First-principles data

crystal	space group	functional	result
RhAl5	R-3c	MACE-MPA-0 (machine-learned potential)	cell volume (hexagonal axes, Z = 6) 537.6 Å³; volume per atom 14.93 Å³
triclinic Cd6Mg2TeSSe6	#1	r2SCAN	volume of the unit cell (16 atoms) 456.3 Å³; volume per atom 28.52 Å³